Simulation summary

Y2SnBi (Cmcm)
functional: r2SCAN+rVV10
dNN(Y–Bi): 3.05 Å
smallest tin–tin separation d_min: 3.11 Å

cubic AlCo₄Se₈ (F-43m, no. 216)
functional: r2SCAN
dNN(Co–Se): 2.34 Å
dNN(Al–Se): 2.40 Å

hexagonal RuLa₆Ge₂ (P-62m, no. 189)
functional: r2SCAN
dNN(La–Ru): 2.95 Å
dNN(La–Ge): 3.17 Å

orthorhombic Ag₂SbSe₃ (Cmc2₁, no. 36)
functional: r2SCAN+rVV10
dNN(Sb–Se): 2.56 Å
dNN(Ag–Se): 2.59 Å

monoclinic MnTeO₄ (P2₁/c, no. 14)
functional: r2SCAN+U
dNN(Te–O): 1.87 Å
dNN(Mn–O): 2.15 Å

Nb2MnRh3 (Cmmm)
functional: r2SCAN
dNN(Nb–Rh): 2.69 Å
dNN(Mn–Rh): 2.72 Å

triclinic C₂H₈ClN₅O (P-1, no. 2)
functional: r2SCAN+rVV10
dNN(H–O): 0.98 Å
dNN(H–N): 1.02 Å
dNN(C–H): 1.08 Å
dNN(C–N): 1.30 Å
dNN(H–Cl): 2.09 Å

orthorhombic ordered Ba₀.₅Sr₀.₅Ir (Amm2, no. 38)
functional: r2SCAN
smallest iridium–iridium separation d_min: 2.41 Å
dNN(Sr–Ir): 3.07 Å
dNN(Ba–Ir): 3.16 Å

tetragonal Mg₆ScY (P4/mmm, no. 123)
functional: r2SCAN
smallest magnesium–magnesium separation d_min: 3.08 Å
dNN(Sc–Mg): 3.08 Å
dNN(Y–Mg): 3.17 Å

Fe2Ir3Zn (P4/mmm)
functional: r2SCAN
dNN(Fe–Ir): 2.57 Å
dNN(Ir–Zn): 2.63 Å

cubic In₂La₆NF (Fm-3m, no. 225)
functional: r2SCAN+rVV10
dNN(La–N): 2.48 Å
dNN(La–F): 2.63 Å
dNN(La–In): 3.61 Å

monoclinic GaZnAgS₃ (Cm, no. 8)
functional: r2SCAN
dNN(Ga–S): 2.23 Å
dNN(Zn–S): 2.29 Å
dNN(Ag–S): 2.54 Å

trigonal RuKRbCl₆ (P312, no. 149)
functional: r2SCAN+rVV10
dNN(Ru–Cl): 2.34 Å
dNN(K–Cl): 3.06 Å
dNN(Rb–Cl): 3.25 Å

hexagonal Cu₆Sc₂La (P6/mmm, no. 191)
functional: r2SCAN
smallest copper–copper separation d_min: 2.32 Å
dNN(Sc–Cu): 2.93 Å
dNN(La–Cu): 2.99 Å

orthorhombic MnCr₂Si (Immm, no. 71)
functional: r2SCAN
smallest chromium–chromium separation d_min: 2.41 Å
dNN(Mn–Si): 2.41 Å

cubic Co₂TiMg (Fm-3m, no. 225)
functional: r2SCAN
dNN(Mg–Co): 2.58 Å
dNN(Ti–Co): 2.58 Å